PdAg2Cs3Br9 (P-3m1, no. 164) was studied in r²SCAN+rVV10, where its ħω_p equals 1.73 eV, its rms Fermi velocity ⟨v_F²⟩^(1/2) equals 3.70 ×10⁵ m/s, its ρ·λ equals 63.2 ×10⁻¹⁶ Ω m², its minimum unscreened plasma frequency equals 1.72 eV, its maximum plasma energy ħω_p equals 1.75 eV and its product of resistivity and electron mean free path along the most favourable axis equals 60.2 ×10⁻¹⁶ Ω m².

pyrochlore Ti2Lu2O7 (uniaxial [001] strain of +0.5%) was studied in GGA-PBEsol (remark: without LO-TO splitting), where its highest phonon wavenumber at q = 0 (without LO–TO splitting) equals 785 cm^-1.

Within GGA-PBEsol, the (110) face of Fe4VTi3 (P4/mmm, no. 123) (10.2-Å-thick slab) is found to have a magnetic moment per atom of 0.00 μB/atom.

NbZrB2S (P3m1, no. 156) was studied in r²SCAN, where its E_hull (compound itself excluded from the hull) equals 113 meV/atom and its total density of states (TDOS) at EF equals 0.36 per eV per atom.

Within HSE, RhAlPtO6 (P-31c, no. 163) is found to have a largest unsigned sphere-projected magnetic moment among rhodium sites of 0.53 μB, a largest unsigned sphere-projected magnetic moment among oxygen sites of 0.19 μB and a largest unsigned sphere-projected magnetic moment among platinum sites of 0.15 μB.

MnSrN3 (Cmcm, no. 63) was studied in r²SCAN, where its volume-normalised absorption cross-section of a small spherical particle in water over 400–700 nm equals 22 μm²/μm³ and its volume-normalised absorption cross-section of a small spherical particle in water over 700–1350 nm equals 6.7 μm²/μm³.

PuF3 (P6_3/mmc, no. 194) was studied in r²SCAN, where its C11 equals 204 GPa, its C12 equals 124 GPa, its C13 equals 61.5 GPa, its C33 equals 288 GPa and its C44 equals 25.1 GPa.

Within r²SCAN, CuBaSi2 (Pmmn, no. 59) is found to have an interband imaginary permittivity ε″ at 3 eV of 18 and an interband imaginary permittivity ε″ at 5 eV of 6.7.